DFT results

Formula & Space group & Case & Method & Remark & Result \\
\hline
CuAlSTe & I2$_1$2$_1$2$_1$ & - & r²SCAN & - & volume 22.6 Å³ per atom \\
Pm-3m ScPd3(111) on I-42d SiO2(101) & - & - & r²SCAN+rVV10 with HSE06 band edges & this method failed a lab check: a barrier's change between two metals on one substrate & φ$_{Bn}$ 3.22 eV; φ$_{Bp}$ 4.60 eV \\
Pd$_{30}$Rh$_6$Te$_{23}$ & P1 & - & r²SCAN & - & net spin moment 0.00 μB/atom \\
Pb$_2$HgO$_2$I$_2$ & C2/m & at 600 K & r²SCAN+rVV10 & - & lattice thermal conductivity (k$_L$) 0.70 W/mK; isotopically pure lattice thermal conductivity 0.70 W/mK; κ$_L$ at 100 nm grain size 0.63 W/mK; lattice heat diffusivity 0.44 mm²/s; isochoric heat capacity Cv 1.58 MJ/(m³ K); mode-heat-capacity-weighted average anharmonic linewidth as a percentage of frequency 7.9 \\